Within r2SCAN, bismuth scandate (No. 14) is found to have a formation energy per atom of -2.51 eV per atom.